First-principles data

Compound	Symmetry	System	Functional	Remark	Result
Fe4CoRh3	P4/mmm	-	DFT (r2SCAN)	-	avg. Bader vol. (Fe) 10.5 Å3; avg. Bader vol. (Co) 12.2 Å3; avg. Bader vol. (Rh) 16.4 Å3
Sr4AgAuN	Cmcm	-	DFT (r2SCAN)	-	reflectance trough wavelength 490 nm; reflectance at the dip minimum 28 %
monoclinic Zn₆Pt₅Rh	P2/m	-	DFT (r2SCAN)	-	ρ × λ (worst axis) 14.6 ×10⁻¹⁶ Ω m²
orthorhombic Sn₂Pb₂Ca₃SrPo₆Te₂	Fmmm	-	DFT (r2SCAN)	-	formation energy -1.0 eV/atom
LaScO₃/SrZr₀.₅Hf₀.₅O₃, coherently strained to (001)-oriented SrZrO₃	-	-	a dielectric-dependent hybrid+SOC	this method failed a lab check: barrier for electrons	conduction band step from LaScO₃ to SrZr₀.₅Hf₀.₅O₃ -0.461 eV
tetragonal Zn₂Ru₄HfGe	P4/mmm	-	AM05	-	formation energy -0.3 eV/atom
tetragonal CuPt₅Mn₂	I4/mmm	-	r2SCAN+SOC	-	magnetocrystalline anisotropy constant 2.54 MJ/m³; E_MAE 0.92 meV per magnetic atom; μ₀H_K 7.4 T; magnetic hardness parameter 2.07; BH_max limit 149 kJ/m³; spin-only magnetisation 0.86 T
cubic NbInBa₂O₆	Fm3̄m	magnesium replacing indium, Δμ at the growth limit of lowest defect ΔHf	r2SCAN with HSE06 band edges	-	E_f(q = +2, EF = E_VBM) -0.47 eV
tetragonal MgCa₈N₄	I4/m	-	DFT (r2SCAN)	-	Ca 3d partial density of states at the Fermi level per eV per Ca atom 0.18; N 2p partial density of states at the Fermi level per eV per N atom 0.069
orthorhombic SnFeMn	Cmcm	-	DFT (r2SCAN)	-	magnetic moment per atom 0.0 μB per atom
VNi₂Ga/AlN(101̄0)	-	-	r2SCAN with HSE06 band edges	this method failed its lab check	n-type Schottky barrier height 3.00 eV; p-type Schottky barrier height 2.61 eV
monoclinic SrNiP₂O₈	C2/m	-	r2SCAN+U	-	magnetic moment per atom 0.0 μB per atom
RbNa2BiF6	R3	-	DFT (r2SCAN)	-	V/N 16 Å3/atom
tetragonal BiCaBa	I4/mmm	-	r2SCAN+rVV10	-	formation energy -1.0 eV/atom
tetragonal Ga₅IrCa	P4/mmm	-	DFT (r2SCAN)	-	first-neighbor distance r(Ir–Ga) 2.55 Å; dNN(Ga–Ga) 2.68 Å; first-neighbor distance r(Ca–Ga) 2.99 Å
LaCoRu	Imma	-	DFT (r2SCAN)	-	calculated band gap 0.0 eV
PuI2F4	P-1	-	r2SCAN+rVV10	-	magnetic moment per atom 0.6 μB per atom
tetragonal Fe₂Sr₃O₄Cl₂	I4/mmm	at 300 kelvin	r2SCAN+U	-	median heat-carrier speed in the most thermally conductive direction 2.4 km/s; median τ of heat-carrying phonons along the κ_max direction 3.0 ps
NbNiSn	F-43m	at 4.5 GPa	OFR2	-	V/N 17 Å3/atom
Fe7Ni	Im-3m	-	EAM (force field)	-	lowest zone-centre optic mode frequency (negative when imaginary) 106.3 cm-1
triclinic WTmO₄Cl	P1̄	at 600 kelvin	DFT (r2SCAN)	-	lattice thermal conductivity along the a axis within a single 100 nm grain 1.2 W m-1 K-1; lattice thermal conductivity κL of an individual 100 nm crystallite along the b axis 1.3 W m-1 K-1; lattice thermal conductivity κL of an individual 100 nm crystallite along the c axis 1.3 W m-1 K-1
monoclinic ordered AlP₀.₈Sb₀.₂	Cm	-	DFT (r2SCAN)	-	calculated band gap 1.0 eV
BaCr2Nb2O11	C2	-	r2SCAN+U	-	first-neighbor distance r(Cr–O) 1.63 Å; first-neighbor distance r(Nb–O) 1.84 Å; first-neighbor distance r(Ba–O) 2.77 Å
hexagonal GaMnSm₃S₇	P6₃	-	DFT (r2SCAN)	-	average vibrational frequency of the samarium atoms 102 cm-1; average vibrational frequency of the manganese atoms 146 cm-1; average vibrational frequency of the gallium atoms 188 cm-1; average vibrational frequency of the sulfur atoms 239 cm-1
Fm-3m BaTe(100) on Cmcm Ta3N5(001)	-	-	r2SCAN+rVV10	-	work of separation 1.30 J/m^2; closest atomic contact across the interface 2.59 Å; interface dipole potential step ΔV 0.0339 eV
tetragonal Ga₂In	I4/mmm	+2% uniaxial strain parallel to [100]	HSEsol	doubtful: differences from other cells or methods may come from unequal k-meshes, smearings or other settings	V/N 20 Å3/atom
monoclinic TiAgF₅	C2/c	-	DFT (r2SCAN)	-	me* 3.60 m_0
P-62m TaN(10-11) on Pnma PdGe(011)	-	-	r2SCAN+rVV10	-	work of separation 2.24 J/m^2; closest atomic contact across the interface 1.92 Å; junction contact potential -0.538 eV
triclinic LiMo₃O₁₆P₃	P1̄	-	r2SCAN+U	-	stiffness coefficient c24 14.9 GPa; stiffness coefficient c25 5.2 GPa; stiffness coefficient c26 -1.8 GPa; stiffness coefficient c34 3.1 GPa; stiffness coefficient c35 10.7 GPa; stiffness coefficient c36 0.6 GPa
Rh2IrPd	R-3m	-	DFT (r2SCAN)	-	energy width ΔE of the hyperbolic window 0.00 eV; average interband dielectric loss factor ε″ over the 800–2500 nm band 98
orthorhombic HfBa₂STe₂Se	Immm	-	HLE16	-	calculated lowest direct bandgap 0.563 eV
monoclinic HfLa₂O₅	C2/c	p-type carriers	r2SCAN+SOC	-	Seebeck coefficient at 300 K and a carrier concentration of 1e+18 cm⁻³ 723 uV/K; Seebeck coefficient at 300 K and a carrier concentration of 1e+19 cm⁻³ 524 uV/K; Seebeck coefficient at 300 K and a carrier concentration of 1e+20 cm⁻³ 327 uV/K; Seebeck coefficient at 300 K and a carrier concentration of 1e+21 cm⁻³ 139 uV/K